Simulation summary

Formula & Space group & System & Functional & Remark & Result \\
\hline
La4Co2Pd & I-42d & - & r2SCAN & - & field gradient Vzz (La) -7.72 ×10²¹ V/m²; field gradient's asymmetry (La) 0.88; quadrupole coupling size (La) 38.4 MHz; highest NQR line (La) 7.56 MHz; field gradient Vzz (Co) -8.33 ×10²¹ V/m²; field gradient's asymmetry (Co) 0.91 \\
Rb$_{2}$SCl$_{4}$I$_{2}$ & I4/mmm & - & r2SCAN+D4 & - & lowest optical phonon at the zone centre (negative if imaginary) 23.25 cm⁻¹ \\
NbZn$_{3}$Al$_{3}$ & R$\bar{3}$m & - & r2SCAN & - & mean interband ε2 from 800 to 2500 nm 21 \\
RbCa(CO3)F & P-62m & - & HSE06 & - & electronic permittivity 2.28; refractive index 1.51; birefringence 0.104; reflectance below the gap 0.041; electronic polarisability 7.68 Å³ per formula unit \\
RbGeVSe$_{3}$ & P2$_{1}$/m & - & r2SCAN+rVV10 shifted to the HSE06 gap & - & refractive index at 589 nm (along b) 2.81; refractive index at 589 nm (at 27° from a) 3.00; refractive index at 589 nm (at 50° from c) 2.95 \\
VCr14Fe & Cmmm & - & r2SCAN & - & formation energy 0.04 eV/atom \\
Ta$_{2}$C(10$\bar{1}$0) (P$\bar{3}$m1) on top of HoN(100) (Fm$\bar{3}$m) & - & - & r2SCAN+rVV10 & this method failed a lab check: work of separation & work of separation 2.27 J/m² \\
Ca$_{2}$Pd$_{3}$Sb & R$\bar{3}$m & - & HISS+SOC & - & calculated band gap 0.00 eV \\
LiRbK$_{2}$OI$_{2}$ & I4mm & - & HSE06 & - & formation energy -1.43 eV/atom \\
Ba$_{3}$Sn$_{4}$P$_{6}$ & P2$_{1}$/m & - & r2SCAN+rVV10 & - & energy above hull 28 meV/atom; cohesive energy 3.90 eV/atom; density 4.76 g/cm³; formation energy with spin-orbit coupling -0.684 eV/atom \\
ScMnSi & P4/nmm & - & r2SCAN & - & states at the Fermi level 0.69 per eV per atom \\
BaSrMnS$_{3}$ & Pnma & at T = 300 K & r2SCAN+rVV10 & - & frequency below which heat is carried in 100 nm grains (50%) 56 cm-1; frequency below which heat is carried in 100 nm grains (90%) 131 cm-1 \\
CaTi2O4 & I41/a & - & r2SCAN+U & - & mean spins with what they induce (Ti) 1 μB \\
Mn$_{x}$In$_{1-x}$Pd$_{3}$ (x = 0.25) & I4/mmm & random alloy & r2SCAN & - & formation energy -0.46 eV/atom \\
a-HfSiO$_{4}$ with a crystalline V$_{3}$WN$_{4}$ metal gate, interfacial oxygen 2 nm⁻² & - & - & r2SCAN with HSE06 band edges & a learned potential made the glass; doubtful & hole barrier 3.975 eV \\
CsB9H14 & P-1 & holes & r2SCAN with spin–orbit coupling & The holes are so heavy that they may hop rather than move in bands, which the calculation assumes & highest power factor over relaxation time (300 K) 5.6 ×10¹⁰ W/(m K² s); highest power factor over relaxation time (600 K) 4.8 ×10¹⁰ W/(m K² s); highest power factor over relaxation time (900 K) 3.8 ×10¹⁰ W/(m K² s) \\